Computed values

Q: What does r2SCAN give for Ni$_{12}$Ti$_{3}$Sc [P$\bar{6}$m2]?
A: The total magnetic moment is 0.00 μB per formula unit.

Q: What does WC give for IrFe$_{5}$ [Cmmm]?
A: The net moment m per formula unit is 12.65 μB.

Q: What does SCAN give for VHf$_{3}$O$_{8}$ [P$\bar{4}$m2] (remark: another spin order may be lower)?
A: The net magnetic moment is 1.00 μB per formula unit.

Q: What does r2SCANh give for FeCoO$_{3}$ [R3c]?
A: The net magnetic moment is 0.00 μB per formula unit.